CeCr2Al20 [Fd-3m] by r2SCAN meta-GGA => 5d-projected local density of states at the Fermi level per eV per cerium atom 0.52, 4f-projected local density of states at the Fermi level per eV per cerium atom 2.05, 3d-projected local density of states at the Fermi level per eV per chromium atom 0.86, 3p-projected local density of states at the Fermi level per eV per aluminum atom 0.21
Ca2CrNb2O8 [P-1] by r2SCAN+U => modulus of elasticity in shear 39.5 GPa, Young's modulus E 104 GPa, Poisson's ratio 0.32, density 4.51 g/cm3, bulk modulus 82.6 GPa, universal elastic anisotropy index 2.4
CoInCr4Se8 [F-43m] by r2SCAN meta-GGA => ΔE_hull 6 meV/atom, cohesive energy (E_coh) 3.69 eV atom⁻¹, density 5.57 g/cm3
Ca4AgGa [P4/mmm] by r2SCAN meta-GGA => bare intraband plasma frequency ħω_p 4.28 eV, lowest plasmon excitation energy 10.14 eV, −Re(ε)/Im(ε) at a wavelength of 633 nm 1.7, solar absorptivity of the opaque material 29 %, light transmittance τv of a 10 nm layer 56 %, bandwidth of hyperbolic dispersion 0.00 eV
Li3CaMg2C3P3 [P-3m1] by DFT (PBEsol) => modulus of elasticity in shear 43 GPa, Young's modulus E 106 GPa
Y3Ga5Al6 [Pmmn] by r2SCAN meta-GGA => mean atomic volume 19 Å³/atom
Pt5AlP [P4/mmm] by PBEsol + spin-orbit coupling => energy of the highest-frequency phonon mode 45 meV
SrNiPdGe2 [I-4m2] by r2SCAN meta-GGA => real part ε1 of the complex permittivity for 633 nm light -0.70, imaginary dielectric function ε2(633 nm) 8.2
Sb2Se [P21/m] by r2SCAN+rVV10 => electric field gradient Vzz at Se -33.6 ×10²¹ V/m², ηQ(Se) 0.45
Ni3Ti3Te2O16 [Cm] by r2SCAN+U => modulus of elasticity in shear 58.4 GPa, Young's modulus E 151 GPa, Poisson's ratio 0.29, density 5.02 g/cm3, bulk modulus 119 GPa, universal elastic anisotropy index 0.28
GaAlBSb3 [Cm] by MS0 => mean atomic volume 25 Å³/atom
SnGeP2 [Ima2] by r2SCAN meta-GGA => first-neighbor distance r(Ge–P) 2.40 angstrom, first-neighbor distance r(Sn–P) 2.58 angstrom
Rb2Tl2CdF6 [C2/m] by r2SCAN meta-GGA => mh at 6° to [100] 1.8 m0, effective hole mass parallel to b 2.3 m0, effective mass of holes at 6° to the ab-plane normal 11 m0
CuBe3AlO5 [R3m], temperature: 300 by Boltzmann equation in r2SCAN => average lattice thermal conductivity at 300 K from the Boltzmann transport equation with r2SCAN 85.51 W/m-K, lowest principal lattice thermal conductivity at 300 K from the phonon Boltzmann equation with r2SCAN force constants 31.49 W/m-K, κL,max/κL,min at 300 K (r2SCAN, BTE) 3.57, mean relative phonon linewidth at 300 K (BTE, r2SCAN) 0.57 %, off-diagonal share of the lattice thermal conductivity at 300 K from r2SCAN Boltzmann transport 0.25 %
Cd2Sn2AsP3 [C2], Li substitutional on Cd, in the growth environment that most promotes this defect by r2SCAN+rVV10 with HSE06 band edges => formation energy ΔEf with the Fermi level at the center of the bandgap 0.59 eV
La3AlTiS7 [P63], neutral La monovacancy, La-rich growth conditions by r2SCAN meta-GGA => formation energy before geometry optimization 5.98 eV, change in net magnetisation -3 μ_B
(100) boron sulfide surface [I213] by r2SCAN meta-GGA => valence band maximum below the vacuum level 5.5 eV
AgAuAl2Te4 [I-42m] by r2SCAN+rVV10 => effective mass of holes in the a–b plane 0.49 m0, effective mass of holes in the c direction 0.51 m0
ScNi9Ge2 [P4/mmm] by r2SCAN meta-GGA => mean atomic volume 11 Å³/atom
C10H8N2 [P21/c], at 4.5 GPa by DFT-LDA => mh* (harmonic average over directions) 2.318 m0
CoCuGa2 [I-4m2] by SCAN+rVV10 => formation energy from the elements -0.1 eV atom⁻¹
InSbSe3 [Cmc21] by r2SCAN+rVV10 shifted to the HSE06 gap => theoretical optical absorption onset relative to Eg 0.77 eV, direct absorption onset at α = 10 μm⁻¹ 1.76 eV, absorption coefficient at 589 nm from direct transitions 24 per μm, ideal solar cell efficiency for a 0.5 μm thick absorber with direct absorption only 11.0 %
Zn6Ga5 [C2/m] by r2SCAN meta-GGA => L* 94, CIELAB a* 0.00, CIELAB yellow-blue coordinate b* -1, C* (CIELAB color) 1
Ni2Pd3 [P4132], j: 0.0, double counting: fixed, bands: pbesol, kelvin: 600 by PBEsol+DMFT at 600 K with J = 0 eV and a fixed double counting => magnetic-ion share of the DMFT DOS at the gap edge where that share is smaller (0 if gapless or if a wide band sets the gap) 0.00 %
BaCa3S4 [Cmmm] by PET-OMat-S (machine-learned potential) => mean atomic volume 26 Å³/atom
Ni2RuPdAl4 [R-3m] by r2SCAN meta-GGA => ε2^inter(3 eV) 7.9, ε2^inter(5 eV) 7.0
Al(100)/Lu2SiO5(10-1) Schottky contact by r2SCAN+rVV10 with HSE06 band edges (remark: this method failed a lab check: a barrier's change between two metals on one substrate) => Schottky barrier Φn 1.47 eV, Schottky barrier Φp 5.05 eV
V2PtC [R-3m] by r2SCAN meta-GGA => L* 82, CIELAB a* 5, CIELAB yellow-blue coordinate b* 4, C* (CIELAB color) 6
cubic K3Sb [Fm-3m], Te on Sb's site, in the growth that favours it most by r2SCAN+rVV10 with HSE06 band edges => defect formation energy at the valence band maximum (q = +1) -0.78 eV, defect formation energy at the valence band maximum (q = 0) 0.67 eV
Ag2CdSiTeSe3 [Cm], (001) surface by r2SCAN meta-GGA (remark: may be polar) => γ_surf 0.8 J/m^2
silver metagermanate [P212121], free carriers (electrons) by HSE06 + spin-orbit coupling => peak relaxation-time-normalized power factor at 600 K 7.4 ×10¹⁰ W/(m K² s), peak relaxation-time-normalized power factor at 900 K 13 ×10¹⁰ W/(m K² s)
Cs2Pt [P63/mmc], no spin by r2SCAN+rVV10 => theoretical minimum direct energy gap 2.07 eV